First-principles data

Crystal; Space group; Theory; Remark; Result
B33 NiTi; Cmcm; MACE-MPA-0 (machine-learned potential); -; "volume of the unit cell 110.5 Å³; number of formula units Z 4; volume per atom 13.81 Å³"
Sc6O5; C2/m; DFT-r2SCAN; -; "volume of the unit cell 266.0 Å³; number of formula units Z 2; volume per atom 12.09 Å³"
Ti4Cr2Ge5; Ibam; DFT-r2SCAN; -; "volume of the unit cell (44 atoms) 665.7 Å³; volume per atom 15.13 Å³"
Ca4SbBr5; C2/m; DFT-PBEsol; -; "volume of the unit cell 648.7 Å³; number of formula units Z 2"
Cs2HgGeSe4; C2/c; r2SCAN+rVV10; -; "volume of the unit cell 2170 Å³; number of atoms in the cell 64"
Sr2AlFeO6; Fm-3m; DFT-r2SCAN; not the ground state; volume of the unit cell (Z = 4) 429.0 Å³
ScTiCo4; F-43m; optB88-vdW; -; "volume of the unit cell (24 atoms) 301.7 Å³; volume per atom 12.57 Å³"
WMoSe6; Pmma; DFT-PBE; -; "volume of the unit cell 604.6 Å³; number of atoms in the cell 16"
FePtNi2; P4/mmm; PET-OMat-S (machine-learned potential); -; "volume of the unit cell 49.63 Å³; number of atoms in the cell 4"
(SF3)(BF4); P21/m; HSE06+D3; -; volume of the unit cell (Z = 2) 243.0 Å³
YPSe2S2; P-1; r2SCAN+rVV10; -; "volume of the unit cell 298.8 Å³; number of atoms in the cell 12"
Ta4Mo3; P6/mmm; DFT-HSE06; -; "volume of the unit cell (Z = 1) 121.4 Å³; volume per atom 17.35 Å³"
RbCu2NbSe2S2; Ama2; r2SCAN+rVV10; -; "volume of the unit cell 788.8 Å³; number of formula units Z 4"
MgGeZnSe3; P3m1; SCAN+rVV10; -; "volume of the unit cell 122.1 Å³; number of formula units Z 1"
Au4Cu3Zn; I4/mmm; MACE-MPA-0 (machine-learned potential); -; "volume of the unit cell (16 atoms) 245.2 Å³; volume per atom 15.32 Å³"
LuHf4N5; R-3m; DFT-r2SCAN; -; "volume of the unit cell (hexagonal axes, 30 atoms) 355.5 Å³; volume per atom 11.85 Å³"
Na; P63/mmc; WC; -; "volume of the unit cell (2 atoms) 72.96 Å³; volume per atom 36.48 Å³"
MgTlO6I; P312; DFT-PBEsol; -; "volume of the unit cell 109.8 Å³; number of atoms in the cell 9"
Sr2BiSbV2O10; P1; PET-OMat-S+D3(BJ) (machine-learned potential); -; "volume of the unit cell 249.5 Å³; number of atoms in the cell 16"
LiAgGeO3; P212121; DFT-PBEsol; -; volume of the unit cell (Z = 4) 297.4 Å³
Fe16InGa; C2/m; DFT-PBEsol; -; "volume of the unit cell 414.1 Å³; number of atoms in the cell 36"
Hg4Cd2SeTe5; Cm; PET-MAD-S 1.6 (machine-learned potential); -; "volume of the unit cell (Z = 2) 825.0 Å³; volume per atom 34.37 Å³"
MnFe2Sn; P4/mmm; DFT-PBEsol; -; volume of the unit cell (Z = 1) 51.14 Å³
anti-CdI2-type Ti2O; P-3m1; DFT (LDA); -; "volume of the unit cell 34.71 Å³; number of atoms in the cell 3"
WPt3; I4/mmm; DFT (LDA); -; volume of the unit cell (Z = 2) 117.7 Å³
KPdInCl6; P312; r2SCAN+rVV10; -; "volume of the unit cell 248.3 Å³; number of atoms in the cell 9; volume per atom 27.59 Å³"
GeTa3C3Sn; Amm2; DFT-HSE06; -; volume of the unit cell (Z = 2) 267.8 Å³
MgZrCo; Cmcm; DFT (LDA); -; volume of the unit cell (Z = 4) 211.4 Å³
LiRh2P2; I4/mmm; DFT-r2SCAN; -; "volume of the unit cell 146.2 Å³; number of formula units Z 2"
Cs2LiTaO4; Pca21; r2SCANh; -; volume of the unit cell (64 atoms) 1242 Å³
MnZn4Sn; R3m; PET-OMat-S (machine-learned potential); doubtful; "volume of the unit cell (hexagonal axes) 303.3 Å³; number of atoms in the cell 18; volume per atom 16.85 Å³"
Sc5Si3; P63/mcm; DFT-r2SCAN; -; "volume of the unit cell (16 atoms) 314.2 Å³; volume per atom 19.64 Å³"